[GW (G0W0 from r2SCAN)] BaYCuSe3 (Cmcm, orthorhombic): QP weight at the VBM = 0.74, Z_CBM = 0.79
[GW (G0W0 from r2SCAN)] Ba4HfTi3O12 (I4mm, tetragonal): QP weight at the VBM = 0.74, Z_CBM = 0.75, bandgap calculated with spin–orbit coupling (SOC) = 3.85 eV
[GW (G0W0 from r2SCAN)] ThOs4As12 (Im-3): QP weight at the VBM = 0.78, Z_CBM = 0.76, bandgap calculated with spin–orbit coupling (SOC) = 0.56 eV